Formula  Space group  Functional  Result
CsLaZnTe3  Cmcm  r2SCAN+rVV10  unit cell volume 916.8 Å³; number of atoms in the cell 24
rhombohedral KTlPb2Br6  R3  PET-OMAD-S (machine-learned potential)  unit cell volume (hexagonal axes) 1117 Å³; number of atoms in the cell 30